First-principles data

Compound, Space group, Functional, Result
CoCuGe₄La₂, Pm, MACE-MPA-0 (machine-learned potential), cell volume 160.0 Å³; number of formula units Z 1
AgIn₅, Cmmm, GGA-PBEsol, cell volume 283.0 Å³; number of formula units Z 2; volume per atom 23.58 Å³
As₅Ga₃In₂, Imm2, MACE-MPA-0 (machine-learned potential), cell volume 521.2 Å³; number of atoms in the cell 20; volume per atom 26.06 Å³
B2 TiNi, Pm-3m, r²SCAN, cell volume 26.68 Å³; number of formula units Z 1
RuGa2Al6, P-62m, GGA-PBEsol, cell volume 142.4 Å³; number of formula units Z 1
Ga3As2Sb, I-4m2, r2SCAN+D3(BJ), cell volume 292.9 Å³; number of atoms in the cell 12
AlGa₃InN₅, Cm, PET-OMAD-S (machine-learned potential), cell volume 238.5 Å³; number of formula units Z 2; volume per atom 11.92 Å³
S₁₂Sn₂Ti₅, C2/m, r2SCAN+rVV10, cell volume 824.2 Å³; number of atoms in the cell 38
Bi₅Ga₂Ge₃, P1, r2SCAN+rVV10, cell volume (Z = 8) 2306 Å³
AlIn₂PSb₂, Cm, GGA-PBEsol, cell volume 352.6 Å³; number of formula units Z 2
NbPd₃Zn₂, P4/mmm, MACE-MPA-0 (machine-learned potential), cell volume (Z = 1) 90.58 Å³
I₆InRbTlY, R3, LDA, cell volume (hexagonal axes) 1279 Å³; number of atoms in the cell 30